Computed values

## ClHg [No. 139]
r²SCAN+rVV10 results
electron DOS effective mass: 1.1 m₀
effective density of states for electrons at T = 300 K: 2.8e+19 per cm³
energy difference between the first and second conduction bands: 3.72 eV
mh*: 1.1 m₀
effective hole mass for density of states calculations: 4.7 m₀
valence-band effective DOS at 300 K: 2.5e+20 per cm³

## Mg2S3SeZn2 [No. 6]
PET-OMat-S (machine-learned potential) results
volume per atom: 22.5 Å3/atom